Simulation summary

Calculations on L11 CuNi in R$\bar{3}$m with GGA-PBEsol yield a volume of the unit cell (hexagonal axes) of 64.43 Å³ and a number of formula units Z of 3.
Calculations on pyrophanite (manganese(II) titanate) in R$\bar{3}$ with PET-OMat-S (machine-learned potential) yield a unit cell volume (hexagonal axes, Z = 6) of 338.4 Å³.